First-principles data

Be3Mn4Ge3O12S in P-43n, cubic
functional: r2SCAN+U shifted to the HSE06 gap
static refractive index n(0): 1.77
high-frequency dielectric constant ε∞: 3.13
refractive index at 589 nm: 1.80
Abbe number (νd): 36
direct optical absorption onset E_onset at 1 μm⁻¹: 4.26 eV
calculated absorption onset relative to the band gap: 0.18 eV

ZnGa7 in Fm-3m
functional: r²SCAN
lowest Γ-point phonon frequency excluding acoustic modes (imaginary reported as negative): 24.87 cm⁻¹